{"compound": "CrFeCo4Al2", "space_group": "R-3m", "method": "SevenNet-0 (machine-learned potential)", "bulk modulus [GPa]": 183}